Simulation summary

formula; symmetry; case; theory; remark; result
Ag1 Ni2 Ti2; P4/mbm; -; DFT (r2SCAN); -; heat of formation -0.28 eV/atom
Ca2 Ge1 Ni2; Fdd2; -; DFT (r2SCAN); -; "unscreened plasma energy of the conduction electrons 2.15 eV; minimum unscreened ħω_p over polarizations 1.33 eV; lowest plasmon energy 12.94 eV; plasmonic figure of merit −ε′/ε″ at 633 nm 0.22; fraction of incident sunlight absorbed by an opaque specimen 44 %; T_lum (film thickness 10 nm) 36 %"
As1 Ba3 Pd6 Sb2; P-3m1; -; r²SCAN+rVV10; -; "reflectance at 450 nm 36 %; reflectance at 550 nm 38 %; reflectance at 633 nm 44 %; reflectance at 650 nm 45 %"
Co7Ga; Fm-3m; -; DFT (r2SCAN); -; "real part of the relative permittivity at 633 nm -11; absorptive part ε_2 of the complex permittivity for 633 nm light 19"
Ag1 Ca1 La1 Te3; P21/m; La-site Zr (Zr(La)), at the defect's most favorable μ limit; r²SCAN+rVV10 with HSE06 band edges; -; "E_form at the VBM (q = +1) 0.52 eV; E_form at the VBM (q = 0) 1.55 eV; E_form at the VBM (q = -1) 3.00 eV"
Ca6 Ga1 N5; P63/mcm; N self-interstitial (N(i)), at the defect's most favorable μ limit; r²SCAN with HSE06 band edges; further charges may be stable; E_form at the VBM (q = -3) 7.37 eV
Al4 Cu1 Lu1; I4/mmm; (100) surface; DFT (r2SCAN); -; surface energy 1.37 J m⁻²
CsK2Sb; Fm-3m; -; DFT (r2SCAN); -; atomic volume 40.4 Å³ per atom
Bi2 Hf3 Ni1 Zr3; P-62m; -; DFT (r2SCAN); -; average imaginary part of the interband relative permittivity (800–2500 nm) 29
beta-Ga2O3; C2/m; H–N defect pair (H(i)–N(O)); DFT (r2SCAN); N_O–H_i(+5) may not be converged; metastable (5+/4+) level relative to the valence band maximum -0.08 eV
Br1 I1 N2 Sr4; R-3m; -; r²SCAN+rVV10; -; bulk modulus 50 GPa
L12 HoGa3; -; -; DFT (r2SCAN); -; bulk modulus 76 GPa
Sc5Ge3; I4/mcm; -; DFT (r2SCAN); -; "mean atoms-in-molecules (AIM) charge on Sc 1.35 e; mean atoms-in-molecules (AIM) charge on Ge -2.15 e"
Ga2 Te3; Cc; Te on the Ga site (Te(Ga)), 4a (0.03, 0.25, 0.5), allowed μ_i giving the lowest defect ΔH_f; r²SCAN+rVV10 with HSE06 band edges; -; ΔH_f (E_F = E_VBM + E_g/2) 1.17 eV
Fe1 Mn1 Si5; Imma; -; DFT (r2SCAN); -; atomic volume 13.1 Å³ per atom
Cd2 Hf1 O6 Ti1; R3; +3% axial strain in the [0001] direction; DFT (r2SCAN); -; atomic volume 12.7 Å³ per atom
largely disordered Zr3Ni on amorphous HfO2; -; -; DFT (r2SCAN); "a learned potential made the glass; this method failed its lab check"; effective workfunction Φ_eff 3.730 eV
Ba3 In4 O9; R32; -; DFT (r2SCAN); -; "number of 5p electrons per barium atom in filled states 5.9; VBM-referenced center of mass of the occupied Ba 5p partial DOS -10.88 eV; number of 5s electrons per indium atom in filled states 0.6; VBM-referenced center of mass of the occupied In 5s partial DOS -4.71 eV; number of 5p electrons per indium atom in filled states 0.8; VBM-referenced center of mass of the occupied In 5p partial DOS -2.77 eV"
Cl6 Fe1 Tl1 Y1; C2; -; r²SCAN+U+rVV10; -; theoretical bandgap 3.13 eV
Mo1 Ta2 W5; Pbam; -; DFT (r2SCAN); -; "mean atoms-in-molecules (AIM) charge on Ta 0.77 e; mean atoms-in-molecules (AIM) charge on W -0.27 e; mean atoms-in-molecules (AIM) charge on Mo -0.17 e"
Y2ScInN4; Pmmm; -; DFT-PBEsol; -; softest optical mode frequency at q = 0 (negative if unstable) 72.63 cm^-1
La2 O9 W2; P-1; Ag interstitial defect (Ag(i)); r²SCAN, against HSE06's band edges; -; "donor ionisation energy (E_C − E_D) 0.20 eV; distance of the deepest charge transition level from the closer band edge 1.70 eV; acceptor level position above E_v 4.43 eV"
C13H6F4I2N2S; P-1; -; r²SCAN+rVV10; -; C–I nearest-neighbor distance 2.09 angstrom
SrZn2As2 (0001) (P-3m1)/Ga2O3 (0001) (R-3c) interface; -; -; r²SCAN+rVV10; -; "ideal work of separation 1.28 J m⁻²; shortest interfacial contact distance 2.05 angstrom; interface dipole -0.14 eV"
Cu3 Hf1 Ti1; P4/nmm; (100) surface, 9.5 Å thick film; r²SCAN+SOC; -; electronic density of states near the Fermi level (within about 0.2 eV) 0.631 states/eV per atom
K2 O12 P4 Pb1; I-4; -; DFT (r2SCAN); -; "Fröhlich coupling constant α for holes 7.42; average energy of the polar longitudinal-optic modes 39 meV"
Au1 K1 O8 S2; C2/c; -; DFT (r2SCAN); -; ε(0) 6.0
Cs1 Hg1 Np1 S3; Cmcm; -; r²SCAN+rVV10; -; magnetization 0.27 T
Nd4OS4Cl2; Cmc21; -; r²SCAN+rVV10; -; heat of formation -2.73 eV/atom
Ag3 Hf1; Pmmn; (001) surface; DFT (r2SCAN); -; work function φ 4.19 eV
Ba1 F2 O7 Si2 Y2; P-1; Si-site Al (Al(Si)), site multiplicity 2, Wyckoff letter i, coordinates 0.27, 0.93, 0.22; r²SCAN with HSE06 band edges; further charges may be stable; "(0/-) level relative to the valence band maximum 1.45 eV; (0/-) level's depth below the conduction band minimum 5.48 eV"
ZrS2 (0001) (P-3m1)/MoTe2 (0001) (P63/mmc) interface, coincidence cell 2; -; -; r²SCAN+rVV10; -; "ideal work of separation 0.307 J m⁻²; shortest interfacial contact distance 3.53 angstrom; interface dipole 0.802 eV"